With DFT (r2SCAN), we obtain for H7Mg2Rb3 (space group I4/mmm) an average E_des (full H2 desorption) of 1.14 eV per molecule and a theoretical weight loss on complete H2 release of 2.26 %.